Sn2GeSi2 (R-3m) was studied in PET-MAD-S 1.6 (machine-learned potential), where its lowest zone-center optical phonon frequency (negative if imaginary) equals 32.30 cm^-1.
orthorhombic Hg3Cd2S3Se2 (Imm2) was studied in PET-OMAD-S (machine-learned potential), where its lowest zone-center optical phonon frequency (negative if imaginary) equals 20.54 cm^-1.
Within rVV10, NSe2O (P-1) is found to have a lowest zone-center optical phonon frequency (negative if imaginary) of 39.79 cm^-1.
Hf2TiN (Cmmm) was studied in MACE-MPA-0 (machine-learned potential), where its lowest zone-center optical phonon frequency (negative if imaginary) equals 77.65 cm^-1.
Within DFT (r2SCAN), tetragonal barium gallium oxide Ba3Ga2O6 (I4/mmm) is found to have a lowest zone-center optical phonon frequency (negative if imaginary) of 65.71 cm^-1.
tetragonal manganese gallium germanide MnGaGe (P4/nmm) (uniaxial strain ε = -1.6% along [100]) was studied in DFT (r2SCAN), where its lowest zone-center optical phonon frequency (negative if imaginary) equals 89.73 cm^-1.
Within SG4, tetragonal Ba-Rh-Ir-Ga compound BaRhIrGa2 (I-4m2) is found to have a lowest zone-center optical phonon frequency (negative if imaginary) of 93.32 cm^-1.
Within PET-OMat-S (machine-learned potential), orthorhombic Mo-Pt compound MoPt2 (Immm) (uniaxial strain ∥ [100]: -1.5%, transverse dimensions constant) is found to have a lowest zone-center optical phonon frequency (negative if imaginary) of 102.7 cm^-1.